DFT results

compound  space group  method  remark  result
La$_{3}$BiO$_{4}$Se$_{3}$  Amm2  DFT-r2SCAN  elastically unstable  C44 38.9 GPa; C55 -17.7 GPa; C66 42.2 GPa
SrV$_{10}$O$_{15}$  Cmce  r²SCAN+U  -  C44 106 GPa; C55 101 GPa; C66 79.7 GPa
AlVO3  P1  r²SCAN+U  -  C24 -7.5 GPa; C25 -1.8 GPa; C26 0.6 GPa; C34 -12.7 GPa; C35 1.1 GPa; C36 -0.6 GPa
NiTeO4  P21/c  r²SCAN+U  -  C46 -45.9 GPa